r²SCAN+rVV10 gives a MgF2(100)/TeO2(101) junction an ideal work of separation of 0.43 J/m², a minimum distance across the interface d_min of 2.09 Å and an interface dipole of 0.86 eV. DFT-PBEsol gives tetragonal Ta2WNb2 (space group #107) an electron-phonon resistivity at 300 K of 13 μΩ·cm. DFT-r2SCAN gives Sc6GaSi2 (space group Immm) (remark: metallic, and in good metals electrons carry most of the heat) a Pugh's ratio B/G of 1.54, a compressional wave velocity of 6.52 km s⁻¹, a shear sound velocity of 3.85 km s⁻¹, an average sound velocity of 4.26 km s⁻¹, a ΘD of 464 K and a minimum lattice thermal conductivity of 1.1 W/m·K. DFT-r2SCAN predicts that a random mixed crystal of Ca0.5Y0.5Mn2Ge2 (space group #139) has a site-averaged size of the atomic-sphere spin moment on manganese of 3.58 Bohr magnetons. DFT-r2SCAN predicts that orthorhombic Ca2Pt4Zn5 (space group #69) has a Ca 3d contribution to N(EF) in states per eV per Ca atom of 0.23, a Pt 5d contribution to N(EF) in states per eV per Pt atom of 0.11 and a Zn 3d contribution to N(EF) in states per eV per Zn atom of 0.008. DFT-r2SCAN gives Ni2PdGe (space group P4/mmm) a Ni–Ge nearest-neighbor distance of 2.59 Å and a Ni–Pd nearest-neighbor distance of 2.59 Å. a learned potential gives a-Se-Ge-Sb (24 at.% Ge and 6 at.% Sb, balance Se) a specific mass of 4.096 g/cm3 and a number of atoms per unit volume of 30.825 atoms/nm³. DFT-r2SCAN gives rhombohedral BaCaMg2Ag4 (space group #166) a formation energy from the elements of -0.2 eV atom⁻¹. DFT-r2SCAN predicts that hexagonal Cs2NaC6N9 (space group #176) has a density of states effective mass for electrons of 0.81 mₑ, a Nc at 300 K of 1.8e+19 cm^-3, an energy separation between the two lowest conduction bands of 0.20 eV, a m*_DOS,h of 32 mₑ, a valence-band effective DOS at 300 K of 4.5e+21 cm^-3 and a splitting of the top two valence bands of 0.00 eV. DFT-r2SCAN predicts that Hf2WSi2Ge (space group Cmmm) has a volumetric mass density of 11.20 g/cm3, a mean nearest-neighbor separation of 2.736 Å, a length of lattice vector a of 4.335 Å, a unit-cell edge length b of 4.336 Å, a cell length c of 10.57 Å and an avg. NN distance at the W site (12 neighbors) of 2.742 Å. DFT-r2SCAN predicts that Mg4Ir7As6 (space group Im-3m) has an Ir 5d contribution to N(EF) in states per eV per Ir atom of 0.48, an As 4s contribution to N(EF) in states per eV per As atom of 0.072 and an As 4p contribution to N(EF) in states per eV per As atom of 0.20. DFT-r2SCAN gives tetragonal V8Zn (space group #139) (-0.5% [100] uniaxial strain) (remark: doubtful: the average over energy may be far from the value at the Fermi level itself, and can even change the other way) a density of electronic states g(E) within roughly 0.2 eV on either side of the Fermi level of 1.169 states/eV per atom. dielectric-dependent PBE0 gives amorphous Be0.7Nb0.3O1.45/Si (remark: a learned potential made the glass; this method failed its lab check) a theoretical band-gap energy of the gate insulator of 6.040 eV. DFT-r2SCAN gives the (110) surface of monoclinic LiGeTaO5 (space group #15) (outermost layer Ge, subsurface LiO2) a surface formation energy of 1.1 J/m². r²SCANh predicts that tetragonal Cu2InBSe4 (space group #82) has a theoretical Eg^dir of 1.66 eV, a theoretical band gap in the presence of spin-orbit coupling of 1.59 eV, a volumetric mass density of 5.75 g/cm3 and an E_hull (compound itself excluded from the hull) of 28 meV per atom. PBEsol+DMFT gives triclinic V3Se4 (space group #2) (+1.5% [001] uniaxial strain) a theoretical band gap of 0.0 eV.